DFT results

formula, space group, method, Ti orbital moment for magnetization along the b axis [μ_B]
monoclinic TiFe2Pd8, #12, r2SCAN + SOC, -0.005